DFT results

cesium silver indium chloride double perovskite, hole transport
functional: r²SCAN + spin-orbit coupling
thermopower at 300 K for a doping level of 1e+18 cm⁻³: 660 μV/K
thermopower at 300 K for a doping level of 1e+19 cm⁻³: 462 μV/K
thermopower at 300 K for a doping level of 1e+20 cm⁻³: 263 μV/K
thermopower at 300 K for a doping level of 1e+21 cm⁻³: 75 μV/K

MnPt<sub>4</sub>CuGa<sub>2</sub> (No. 123)
functional: r2SCAN
remark: elastically unstable
elastic stiffness C11: 306 GPa
elastic stiffness C12: 119 GPa
elastic stiffness C13: 152 GPa
elastic stiffness C33: 336 GPa
elastic stiffness C44: 71.3 GPa
elastic stiffness C66: -13.9 GPa

Na<sub>4</sub>BaSb<sub>2</sub> (No. 166)
functional: r²SCAN+rVV10
density ρ: 3.61 g/cm^3
energy relative to the most stable decomposition products: 13 meV atom⁻¹
crystal binding energy relative to isolated atoms: 2.53 eV atom⁻¹

YTiIr2Ga (I-4m2)
functional: r2SCAN
remark: metallic, and in good metals electrons carry most of the heat
Pugh ratio (K/G): 5.94
longitudinal sound velocity v<sub>L</sub>: 4.23 km/s
shear wave velocity: 1.57 km/s
average speed of sound: 1.78 km/s
Debye temperature: 201 K
minimal lattice thermal conductivity (k<sub>min</sub>): 0.59 W/m·K

TaRh<sub>6</sub>Al<sub>5</sub> (No. 65)
functional: MACE-MPA-0 (machine-learned potential)
wavenumber of the lowest-lying optical phonon at the Brillouin zone centre (negative if imaginary): 83.04 1/cm

RbPrSe<sub>2</sub>(10-14)/cubic cadmium selenide (110)
functional: r²SCAN+rVV10
work of separation W<sub>sep</sub>: 0.56 J/m^2
minimum atom–atom distance between film and substrate: 2.72 angstrom
interface dipole (ID): -1.31 eV

La<sub>2</sub>Y<sub>2</sub>PSbBi<sub>2</sub> (No. 10), (100) plane strained biaxially by -1.2%
functional: PET-MAD-S 1.6 (machine-learned potential)
wavenumber of the lowest-lying optical phonon at the Brillouin zone centre (negative if imaginary): 53.56 1/cm

Hf<sub>3</sub>ZrC<sub>2</sub>N<sub>2</sub> (No. 99)
functional: HSE12s
calculated E<sub>gap</sub>: 0.00 eV